10H-SiC in P3m1 / PBEsol / cell volume V (20 atoms): 207.0 Å³
Hg4SSeTe2 in Pm / MACE-MPA-0 (machine-learned potential) / conventional cell volume: 265.1 Å³ / number of formula units Z: 1 / volume per atom: 33.14 Å³
Ni2In-type Cu2In / r2SCAN / volume of the unit cell: 89.46 Å³ / number of atoms in the cell: 6
zinc blende Sn0.5Ge0.5 / RPBE / conventional cell volume (8 atoms): 252.9 Å³
HfScNi2Al10 in I4/mmm / r2SCAN / cell volume V: 446.4 Å³ / number of atoms in the cell: 28
Ca3Ti2O7 in Cmc21 / rigid-ion Morse (force field) / unit cell volume: 575.3 Å³ / number of atoms in the cell: 48
MnAl3N in P4/mmm / PBEsol / cell volume: 63.36 Å³ / number of formula units Z: 1
Al5P3Se3 in Pmm2 / rSCAN / unit cell volume: 247.1 Å³ / number of formula units Z: 1 / volume per atom: 22.46 Å³
YAlPAs in Pmm2 / PBEsol / volume of the conventional unit cell: 105.1 Å³ / number of atoms in the cell: 4
CSi3 in P3m1 / PBEsol / unit cell volume (Z = 3): 174.6 Å³
Ho3Cu3AlSi2 in Cmc2_1 / r2SCAN / unit cell volume: 663.8 Å³ / number of formula units Z: 4 / volume per atom: 18.44 Å³
LiScAl6 in Fm-3m / r2SCAN / cell volume (32 atoms): 533.4 Å³
lithium calcium germanate in I-42m / PW91 / volume of the conventional unit cell: 179.5 Å³ / number of formula units Z: 2 / volume per atom: 11.22 Å³
rhombohedral antimony(III) selenide in R-3m / PET-OMAD-S+D3(BJ) (machine-learned potential) / conventional cell volume (hexagonal axes): 372.3 Å³ / number of formula units Z: 3
ScInN2 in C2/m / PET-MAD-S 1.6 (machine-learned potential) / volume of the unit cell: 191.1 Å³ / number of formula units Z: 4
Ga4As2PBi in P-42m / PBEsol+D3 / cell volume (Z = 1): 191.2 Å³
BaGa2Ge2O8 in P2_1/c / r2SCAN+D3 / volume of the conventional unit cell: 809.6 Å³ / number of atoms in the cell: 52 / volume per atom: 15.57 Å³
TiTaAl2 in Pmmm / r2SCAN / cell volume V (4 atoms): 65.05 Å³
Y3MnB7 in Cmcm / PBE / unit-cell volume: 502.9 Å³ / number of atoms in the cell: 44
CsSrSbBr6 in P312 / HSE06 / volume of the unit cell: 406.9 Å³ / number of atoms in the cell: 9 / volume per atom: 45.21 Å³
CuIn4 in C2/m / PBE / volume of the unit cell (10 atoms): 241.6 Å³
Rb2KTcO4 in I-4 / revPBE0 / unit-cell volume (16 atoms): 346.0 Å³ / volume per atom: 21.62 Å³
Al2PAs in P-4m2 / PBEsol / unit cell volume: 86.49 Å³ / number of formula units Z: 1
C2H12Tl2N2 in P2_1/c / rVV10 / volume of the unit cell: 391.8 Å³ / number of atoms in the cell: 36